Computed values

r²SCAN+rVV10 predicts that As2Se2S in #160 has a nearest neighbours (As–S) of 2.52 Å and a nearest neighbours (As–Se) of 2.60 Å.
r²SCAN+rVV10 with HSE06 band edges gives I41/amd ZrSiO4(110) on Cmce Ba5Sb4(001) a valence offset (film less substrate) of -5.38 eV and a conduction offset (film less substrate) of 0.40 eV.
r²SCAN predicts that Ca2Pd3Ga4Sn in P-4m2 has a theoretical band gap of 0.0 eV.
r²SCAN predicts that MgCdInBi in Pmmm (-1.6% uniaxial strain along [001]) has a lowest optical phonon at the zone centre (negative if imaginary) of -36.91 cm⁻¹.
HSE06 gives a complex of a La dopant on an Al site and an O vacancy in alpha-Al2O3 a binding energy (positive if they attract) (La_Al(0) + v_O(+2) → La_Al–v_O(+2)) of 2.60 eV, a binding energy (positive if they attract) (La_Al(0) + v_O(+1) → La_Al–v_O(+1)) of 1.86 eV, a binding energy (positive if they attract) (La_Al(0) + v_O(0) → La_Al–v_O(0)) of 1.23 eV, a binding energy (positive if they attract) (La_Al(0) + v_O(-1) → La_Al–v_O(-1)) of 2.16 eV and a binding energy (positive if they attract) (La_Al(0) + v_O(-2) → La_Al–v_O(-2)) of 2.08 eV.
r²SCAN+U gives BaCo2(PO4)2 in #148 an electron density of states mass of 4.2 m_e, an effective density of conduction states at 300 K of 2.1e+20 per cm³, a distance to the next conduction band of its spin of 0.36 eV, a distance to the conduction bottom of the other spin of 1.77 eV, a hole mass of 7.4 m_e and a hole density of states mass of 9.1 m_e.
HSE06 gives euclase (BeAlSiO4(OH)) a theoretical band gap of 7.5 eV.
r²SCAN predicts that Sr2Zn2O2TeSe in #156 has a volume of 22 Å³ per atom.
r²SCAN gives Ba2TbSbO6 in #225 a bulk modulus of 145 GPa.
r²SCAN with HSE06 band edges gives S vacancy in Zn3BeS4 in I-42m (in the growth that favours it most) (remark: further charges may be stable) a formation energy with Fermi level at valence band top (charge +2) of -1.24 eV, a formation energy with Fermi level at valence band top (charge +1) of 0.70 eV, a formation energy with Fermi level at valence band top (charge 0) of 1.85 eV, a formation energy with Fermi level at valence band top (charge -1) of 5.31 eV, a formation energy with Fermi level at valence band top (charge -2) of 8.61 eV and a formation energy with Fermi level at valence band top (charge -3) of 13.27 eV.
r²SCAN gives Y3Mn2N6 (yttrium manganese nitride) in #139 an interband ε2 (3 eV) of 6.8 and an interband ε2 (5 eV) of 6.5.
HSE06 gives interstitial Ti in Ga4TiO8 (gallium titanium oxide) in #12 a transition level above valence band (+3/+2) of 3.53 eV and a transition level below conduction band (+3/+2) of 0.73 eV.